Computed values

MgIr5Ga4 [P4/mmm] by r2SCAN meta-GGA -> nearest neighbours (Ir–Ga) 2.55 Å, nearest neighbours (Mg–Ir) 2.70 Å
SeF [P1] by r2SCAN+rVV10 -> nearest neighbours (Se–F) 1.71 Å, nearest neighbours (Se–Se) 2.32 Å
Rb3TlCr2O8 [P-3m1] by r2SCAN meta-GGA -> nearest neighbours (Cr–O) 1.62 Å, nearest neighbours (Tl–O) 2.69 Å, nearest neighbours (Rb–O) 2.73 Å
Ac2Ti2O5S2 [I4/mmm] by r2SCAN meta-GGA -> nearest neighbours (Ti–O) 1.79 Å, nearest neighbours (Ac–O) 2.63 Å, nearest neighbours (Ac–S) 2.95 Å
HfPtGe [Pnma] by r2SCAN meta-GGA -> nearest neighbours (Pt–Ge) 2.51 Å, nearest neighbours (Hf–Ge) 2.75 Å
Na2Co(CO3)(SO4) [P2_1] by r2SCAN+U -> nearest neighbours (C–O) 1.25 Å, nearest neighbours (S–O) 1.47 Å, nearest neighbours (Co–O) 2.04 Å, nearest neighbours (Na–O) 2.23 Å
Mn2TiTe4 [C2/m] by r2SCAN meta-GGA -> nearest neighbours (Mn–Te) 2.78 Å, nearest neighbours (Ti–Te) 2.79 Å
Sr2ZrMoO6 [P2_1/c] by r2SCAN+U -> nearest neighbours (Mo–O) 2.01 Å, nearest neighbours (Zr–O) 2.06 Å, nearest neighbours (Sr–O) 2.55 Å
Ni4PtZn3 [Pmma] by r2SCAN meta-GGA -> nearest neighbours (Ni–Zn) 2.47 Å, nearest neighbours (Ni–Pt) 2.56 Å
BaSrSbI [R3m] by r2SCAN+rVV10 -> nearest neighbours (Sr–Sb) 3.25 Å, nearest neighbours (Ba–Sb) 3.37 Å, nearest neighbours (Sr–I) 3.59 Å
LuRh3 [Pm-3m] by r2SCAN meta-GGA -> nearest neighbours (Lu–Rh) 2.81 Å
RbBe2InCl6 [C2/c] by r2SCAN+rVV10 -> nearest neighbours (Be–Cl) 1.92 Å, nearest neighbours (In–Cl) 3.09 Å, nearest neighbours (Rb–Cl) 3.23 Å
MnGaAm3S7 [P6_3] by r2SCAN meta-GGA -> nearest neighbours (Ga–S) 2.26 Å, nearest neighbours (Mn–S) 2.48 Å, nearest neighbours (Am–S) 2.82 Å
FeSc2SnO6 [P1] by r2SCAN+U -> nearest neighbours (Fe–O) 2.03 Å, nearest neighbours (Sn–O) 2.03 Å, nearest neighbours (Sc–O) 2.04 Å
Nb8Ir [Fmmm] by r2SCAN meta-GGA -> nearest neighbours (Nb–Nb) 2.78 Å, nearest neighbours (Nb–Ir) 2.80 Å
NaMnBr3 [R-3] by r2SCAN+U+rVV10 -> nearest neighbours (Mn–Br) 2.68 Å, nearest neighbours (Na–Br) 2.86 Å